Calculated properties

Calculations on a-Ge0.33Te0.35Se0.32 with r2SCAN+rVV10 (remark: a learned potential made the glass) yield a density of 4.897 g/cm³, a Young's modulus of 19.7 GPa, a mean coordination of 2.67, a mean bond length of 2.529 Å and a formation energy of -0.0615 eV/atom.
Calculations on Ta4CN3 [Pm-3m] with r²SCAN yield a states at Fermi level with spin-orbit coupling of 0.39 per eV per atom and a cohesive energy with spin-orbit coupling of 7.40 eV/atom.
With r²SCAN, we obtain for the (10-14) surface of NaYO2 [R-3m] a surface ionization energy of 4.62 eV.
Calculations on monoclinic CCe5Ge3 [Pm] with r²SCAN yield a resistivity times mean free path along worst axis of 143 ×10⁻¹⁶ Ω m² and a spin polarisation of current of 30 %.